Q: What does r2SCAN give for Pd9In2Te in P4/mmm?
A: The mean imaginary part of the interband dielectric function from 800 to 2500 nm is 47.

Task: estimate the r2SCAN result for La5Sc2Mg intermetallic in I4mm, No. 107.
Answer: mean imaginary part of the interband dielectric function from 800 to 2500 nm 65

Task: estimate the r2SCAN result for TiVMnCo in P4mm.
Answer: mean imaginary part of the interband dielectric function from 800 to 2500 nm 24

Task: estimate the r2SCAN result for Ta2Ru3Pt3 intermetallic in Pmmm, No. 47.
Answer: mean imaginary part of the interband dielectric function from 800 to 2500 nm 31

Task: estimate the r2SCAN result for lanthanum cobalt copper germanide (LaCoCuGe2) in I-4m2, No. 119.
Answer: mean imaginary part of the interband dielectric function from 800 to 2500 nm 23

Task: estimate the r2SCAN result for FeNi4Pt intermetallic in Cmmm, No. 65.
Answer: mean imaginary part of the interband dielectric function from 800 to 2500 nm 44

Q: What does r2SCAN give for TaNiPd2 in I4/mmm?
A: The mean imaginary part of the interband dielectric function from 800 to 2500 nm is 17.

Q: What does r2SCAN give for manganese silicide (Mn5Si) in P4/mmm, No. 123?
A: The mean imaginary part of the interband dielectric function from 800 to 2500 nm is 30.